First-principles data

Formula; Symmetry; Theory; Remark; Result
AuGeSr; Imm2, #44; PBE; -; "cell volume V 287.8 Å³; number of atoms in the cell 12"
BaHfO6Sn2; P4mm, #99; r2SCAN; -; unit cell volume (10 atoms) 141.3 Å³
La2MgRu; Cmcm, #63; r2SCAN+rVV10; -; "volume of the unit cell (16 atoms) 466.2 Å³; volume per atom 29.14 Å³"
CGeSi2; Cm, #8; CHGNet 0.3.0 (machine-learned potential); doubtful: it relaxed to a cell whose proportions differ from the given one's by over 8%; volume of the unit cell (Z = 4) 235.6 Å³
As2SeTe2; R-3m, #166; r2SCAN; -; "cell volume V (hexagonal axes) 417.6 Å³; number of formula units Z 3"
D019 Fe3Ge; P6_3/mmc, #194; PET-OMat-S (machine-learned potential); -; volume of the unit cell (8 atoms) 95.57 Å³
CoNb; Pm-3m, #221; PBEsol; -; "unit cell volume (2 atoms) 28.10 Å³; volume per atom 14.05 Å³"
AsGe16N31Zn16; P1, #1; r2SCAN; -; unit cell volume (64 atoms) 743.0 Å³
AgIrO8S2; C2/m, #12; r2SCAN+rVV10; -; "volume of the conventional unit cell 292.1 Å³; number of atoms in the cell 24"
Hf2Nb3Pt; R-3m; PET-OMAD-S (machine-learned potential); -; cell volume V (hexagonal axes, 18 atoms) 334.4 Å³
α-titanium; -; PET-OMat-S (machine-learned potential); -; "unit cell volume 34.65 Å³; number of atoms in the cell 2"
Cu3Hf8Ni; P4/mmm, #123; PBEsol; -; unit cell volume (Z = 1) 213.9 Å³